Within DFT-r2SCAN, SrLaBiCl2 (P3m1) is found to have a conventional cell volume of 161.1 Å³ and a number of atoms in the cell of 5. LaYCN$_{2}$O$_{2}$ (P3m1, no. 156) was studied in SevenNet-l3i5 (machine-learned potential), where its conventional cell volume (7 atoms) equals 108.7 Å³. ZrNb$_{3}$B$_{4}$ (Pmm2, no. 25) was studied in DFT-r2SCAN, where its conventional cell volume (8 atoms) equals 95.36 Å³. InNbF$_{8}$ (P2$_{1}$, no. 4) was studied in r2SCAN+rVV10, where its conventional cell volume (20 atoms) equals 325.8 Å³ and its volume per atom equals 16.29 Å³. Within DFT-r2SCAN, LiV64Si31C32 (P-6m2) is found to have a conventional cell volume of 1431 Å³, a number of formula units Z of 1 and a volume per atom of 11.18 Å³. BiSb$_{3}$O$_{8}$ (C2, no. 5) was studied in DFT-r2SCAN, where its conventional cell volume (Z = 2) equals 311.3 Å³ and its volume per atom equals 12.97 Å³. Within r2SCAN+U, alpha-manganese(II) orthogermanate is found to have a conventional cell volume (Z = 4) of 342.4 Å³. Within MACE-MPA-0 (machine-learned potential), MnFeCo$_{4}$Ga$_{2}$ (P4/mmm, no. 123) is found to have a conventional cell volume of 94.61 Å³ and a number of formula units Z of 1. Within DFT-r2SCAN, La3N2Se (P-3m1) is found to have a conventional cell volume (Z = 1) of 128.9 Å³. Y$_{3}$CoTe (P2$_{1}$/m, no. 11) was studied in DFT-HSE06, where its conventional cell volume (Z = 2) equals 259.0 Å³ and its volume per atom equals 25.90 Å³. Within DFT-PBEsol, IrNiSb (P4/nmm) is found to have a conventional cell volume of 91.50 Å³ and a number of formula units Z of 2. alpha-dimagnesium tricarbide was studied in Hartree-Fock, where its conventional cell volume (Z = 2) equals 129.7 Å³. Within PET-OMat-S (machine-learned potential), Mn$_{2}$Co$_{3}$Pt$_{3}$ (Pmm2, no. 25) is found to have a conventional cell volume of 104.9 Å³ and a number of formula units Z of 1. Within DFT-PBEsol, CrRh$_{2}$Sn (Fm$\bar{3}$m, no. 225) is found to have a conventional cell volume (Z = 4) of 239.2 Å³. CuSbSe3 (Cmc21) was studied in r2SCAN+rVV10, where its conventional cell volume (Z = 4) equals 480.2 Å³. Cs2AlF5 (P4/mmm) was studied in PET-MAD-S 1.6 (machine-learned potential), where its conventional cell volume (8 atoms) equals 165.2 Å³. SrHfRh$_{2}$ (P4/mmm, no. 123) was studied in DFT-r2SCAN, where its conventional cell volume equals 79.80 Å³ and its number of formula units Z equals 1. Within rev-vdW-DF2, PtGa (R-3m) is found to have a conventional cell volume (hexagonal axes) of 210.2 Å³, a number of atoms in the cell of 12 and a volume per atom of 17.52 Å³. Au$_{8}$Sn (I4/mmm, no. 139) was studied in DFT-r2SCAN, where its conventional cell volume (Z = 2) equals 326.3 Å³. Ti3Al (P63/mmc) was studied in DFT-r2SCAN, where its conventional cell volume (Z = 2) equals 132.4 Å³ and its volume per atom equals 16.55 Å³. Y$_{6}$FeSb$_{2}$ (P$\bar{6}$2m, no. 189) was studied in DFT-r2SCAN, where its conventional cell volume equals 248.0 Å³ and its number of formula units Z equals 1. Within MACE-MPA-0 (machine-learned potential), Sc$_{6}$AgTeSe (P$\bar{6}$2m, no. 189) is found to have a conventional cell volume of 390.6 Å³, a number of atoms in the cell of 18 and a volume per atom of 21.70 Å³. MgSc2O4 (Fd-3m) was studied in DFT-r2SCAN, where its conventional cell volume equals 667.5 Å³ and its number of formula units Z equals 8. YScS$_{3}$ (Pnma, no. 62) was studied in r2SCAN+rVV10, where its conventional cell volume (20 atoms) equals 421.2 Å³ and its volume per atom equals 21.06 Å³.